Computed values

LiBaAs [P-6m2] | HSE06 with spin-orbit coupling | difference between the direct and fundamental band gaps (HSE06+SOC): 0.00 eV | decrease in the HSE06 bandgap on including SOC: 0.02 eV
BaC4O4 [I4/mcm] | HSE06 with spin-orbit coupling | difference between the direct and fundamental band gaps (HSE06+SOC): 0.11 eV | decrease in the HSE06 bandgap on including SOC: 0.00 eV